Computed values

YZnAsO in P4/nmm | r2SCAN | volume of the unit cell (8 atoms): 137.7 Å³
LiBeAsO₃ in P2₁ | HSE06 | volume of the unit cell (12 atoms): 140.5 Å³
Nd₄Ti₃O₁₂ in R3̄ | r2SCAN | volume of the unit cell (hexagonal axes): 679.4 Å³ | number of atoms in the cell: 57 | volume per atom: 11.92 Å³
α-quartz SiO₂ | PET-OMat-S (machine-learned potential) | volume of the unit cell: 119.6 Å³ | number of atoms in the cell: 9
B20 ReSi | BLYP | volume of the unit cell (8 atoms): 116.1 Å³
NbSi₂C₃ in P3m1 | PBEsol | volume of the unit cell: 139.5 Å³ | number of atoms in the cell: 12 | volume per atom: 11.62 Å³
ZnF2 in Pbcn | r²SCAN+D4 | volume of the unit cell (12 atoms): 135.0 Å³
Ni3Pt in P4/mmm | r2SCAN | volume of the unit cell (4 atoms): 47.60 Å³ | volume per atom: 11.90 Å³
rock-salt GeSe in Fm-3m | PET-OMAD-S (machine-learned potential) | volume of the unit cell: 171.9 Å³ | number of formula units Z: 4
Ba₄O₃ in P4̄3m | MACE-MPA-0+D3(BJ) (machine-learned potential) | volume of the unit cell: 221.7 Å³ | number of atoms in the cell: 7
Ti₃AlC in Pm3̄m | optB88-vdW | volume of the unit cell (5 atoms): 73.39 Å³
Sc₆Pb₂S in P3̄m1 | SOGGA | volume of the unit cell (Z = 1): 194.7 Å³